With r²SCAN, we obtain for ScHf2Zn in I4/mmm a N_3d(E_F) of Sc in states/(eV·Sc atom) of 0.98, a N_5d(E_F) of Hf in states/(eV·Hf atom) of 0.86 and a N_3d(E_F) of Zn in states/(eV·Zn atom) of 0.014. Calculations on holes in Na2Ba2B10O17(OH)2 in C2, #5 with HSE06+SOC (remark: The holes are so heavy that they may hop rather than move in bands, which the calculation assumes) yield a S (900 K, doping 1e+18 cm⁻³) of 765 μV/K, a S (900 K, doping 1e+19 cm⁻³) of 567 μV/K, a S (900 K, doping 1e+20 cm⁻³) of 368 μV/K and a S (900 K, doping 1e+21 cm⁻³) of 161 μV/K. Calculations on CaAu11Ga in C2/m with r²SCAN yield a V_zz(Ca) of -0.35 ×10²¹ V/m², a (V_xx − V_yy)/V_zz at the Ca site of 0.37, a magnitude of C_Q(Ca) of 0.347 MHz, a highest NQR transition frequency for Ca of 0.073 MHz, a V_zz(Ga) of -9.78 ×10²¹ V/m² and a (V_xx − V_yy)/V_zz at the Ga site of 0.23. Calculations on the (102) surface plane of Zn4O3S in I-42m, #121 (outermost layer Zn, subsurface Zn2O3S, from the bulk band edges) with r²SCAN yield a conduction band minimum below the vacuum level of 4.91 eV.